NaAlO2 (space group I-42d, tetragonal) / PET-OMat-S (machine-learned potential) / unit cell volume: 201.6 Å³ / number of formula units Z: 4 / volume per atom: 12.60 Å³